First-principles data

* Sc2MnAlBi (space group Pmc21): r2SCAN+rVV10 density 6.00 g/cm³, energy above competing phases 322 meV/atom, cohesive energy 3.91 eV/atom, states at Fermi level 0.67 per eV per atom
* O6 Pb1 Sn1 Sr2 (space group P2₁/c): DFT-r2SCAN nearest neighbours (Sn–O) 2.07 Å, nearest neighbours (Pb–O) 2.17 Å, nearest neighbours (Sr–O) 2.50 Å
* Bi2Si3O9 (space group P63/m), Bi vacancy, in the growth that favours it most: r2SCAN with HSE06 band edges (remark: further charges may be stable) formation energy with Fermi level at valence band top (charge +1) 6.48 eV, formation energy with Fermi level at valence band top (charge -1) 7.68 eV, formation energy with Fermi level at valence band top (charge -2) 8.83 eV, formation energy with Fermi level at valence band top (charge -3) 11.07 eV
* Mg2Hg2SSe3 (space group P3m1): HISS+SOC calculated band gap 1.3 eV
* Nb5 Ta4 Ti2 (space group P1̄): DFT-r2SCAN mean Bader basin volume (Ti) 12.0 Å³, mean Bader basin volume (Ta) 20.2 Å³, mean Bader basin volume (Nb) 18.3 Å³
* beta-LiGaO₂: vdW-DF2 elastic constant C33 158 GPa, elastic constant C44 47.9 GPa, elastic constant C66 50.7 GPa
* Ca1 Fe1 H6 Na1 (space group F4̄3m): DFT-r2SCAN energy above hull 45 meV/atom, cohesive energy 2.77 eV/atom, density 2.39 g/cm³
* Al1 Au2 Ti1 (space group Fm3̄m): DFT-r2SCAN mean Bader charge (Au) -1.58 e, mean Bader charge (Ti) 1.53 e, mean Bader charge (Al) 1.64 e